Calculated properties

compound	space group	case	method	γel [mJ/(mol K²)]
HfNbSnS6	Cm, no. 8	-	PBEsol+DMFT	6.858
Ni5Ag	P4/mmm	-	PBEsol+DMFT	128.28
YCo2Ga2	I4/mmm	-	PBEsol+DMFT	7.655
ZrRuNiZn	Pmmm, no. 47	-	PBEsol+DMFT	1.828
HfNi6Ge6	P6/mmm, no. 191	-	PBEsol+DMFT	22.48
Y5NiSe4	I4/m, no. 87	(100) surface, 8.9 Å thick layer	PBEsol+DMFT	25.49
PdTeSe	P3m1, no. 156	-	PBEsol+DMFT	3.051
Ti6SnSb2	-	(10-10) film, about 12 Å thick (on the ordered crystal's own axes)	PBEsol+DMFT	51.723